Computed values

crystal & symmetry & system & theory & result \\
\hline
Al$_2$Co$_2$AuFeTi$_2$ & #115 & -0.75% biaxial strain in the (001) plane & DFT-PBEsol & density of states within about 0.4 eV of the Fermi level 0.538 states/eV per atom; largest spin moment on one atom 0.979 μB; energy relative to the unstrained cell 0.968 meV/atom; mean in-plane stress, positive in tension -1.714 GPa \\
Ti3Si2 & P4/mbm & neutral N interstitial, 30-atom cell & DFT-HSE06 & density of states within about 0.4 eV of the Fermi level 0.445 states/eV per atom \\
δ-Pd2Al3 & P-3m1 & Cr substituting for Al (6-fold site), 1 in 27 & DFT (LDA) & density of states within about 0.4 eV of the Fermi level 0.296 states/eV per atom; spin polarisation near the Fermi level 15.80 %; net spin moment of the cell 4.017 μB; largest spin moment on one atom 3.382 μB \\
intermetallic Sr$_2$Cu$_3$ZnSn$_4$ & #21 & - & DFT-HSE06 & density of states within about 0.4 eV of the Fermi level 0.291 states/eV per atom \\
ScRuPtSn & I-4m2 & - & TM & density of states within about 0.4 eV of the Fermi level 0.292 states/eV per atom \\
lithium barium ruthenium oxide (LiBa$_2$RuO$_6$) & #166 & - & DFT-r2SCAN & density of states within about 0.4 eV of the Fermi level 0.384 states/eV per atom; spin polarisation near the Fermi level 73.30 %; largest spin moment on one atom 0.683 μB \\
iron aluminum germanide (Fe$_2$AlGe) & #47 & P4/mmm order with 33% unlike pairs & vdW-DF2 & density of states within about 0.4 eV of the Fermi level 0.910 states/eV per atom; largest spin moment on one atom 0.000 μB \\
scandium manganese ruthenium silicide (ScMnRuSi$_2$) & #119 & - & HISS & density of states within about 0.4 eV of the Fermi level 0.276 states/eV per atom; spin polarisation near the Fermi level 0.25 %; largest spin moment on one atom 3.734 μB \\
tantalum sulfide (TaS$_2$) & #166 & Sn replacing Ta, 1 in 8 & optB88-vdW & density of states within about 0.4 eV of the Fermi level 0.473 states/eV per atom \\
Sc$_4$CS$_3$ & #139 & - & HSE12 & density of states within about 0.4 eV of the Fermi level 0.269 states/eV per atom \\
intermetallic Ag$_4$AuSn & #5 & - & rev-vdW-DF2 & density of states within about 0.4 eV of the Fermi level 0.270 states/eV per atom \\
intermetallic Mg$_2$TiPd$_9$ & #123 & - & DFT-r2SCAN & density of states within about 0.4 eV of the Fermi level 0.798 states/eV per atom \\
LaYPd2 & P4/mmm & - & HSE12 & density of states within about 0.4 eV of the Fermi level 0.581 states/eV per atom \\
lanthanum nickel gold antimonide (La$_2$Ni$_4$AuSb$_3$) & #115 & Cd replacing Au, 1 in 4 & r2SCAN+rVV10 & density of states within about 0.4 eV of the Fermi level 0.537 states/eV per atom \\
CmPd$_3$ & #221 & +3% uniaxial strain along [110] & DFT-PBEsol & density of states within about 0.4 eV of the Fermi level 0.590 states/eV per atom; largest spin moment on one atom 6.611 μB; energy relative to the unstrained cell 6.718 meV/atom; uniaxial stress, positive in tension 4.030 GPa \\
iron cobalt tin germanide (Fe$_8$Co$_4$SnGe$_3$) & #215 & - & AM05 & density of states within about 0.4 eV of the Fermi level 0.773 states/eV per atom; spin polarisation near the Fermi level -17.87 %; largest spin moment on one atom 2.687 μB \\